DFT results

- RbY2InS4 [P-6m2]: DFT (r2SCAN) cell volume V (Z = 1) 212.4 Å³
- YGa₂AlN₄ [Pmm2]: DFT-PBEsol cell volume V (8 atoms) 99.80 Å³